crystal	method	remark	calculated insulator bandgap E$_g$ [eV]
Ga$_{0.8}$Al$_{0.2}$O$_{1.5}$/GaN insulator-semiconductor interface	dielectric-dependent PBE0	a learned potential made the glass	5.013
AlTaO$_4$/InP insulator-semiconductor interface	dielectric-dependent PBE0	a learned potential made the glass; this method failed its lab check	6.361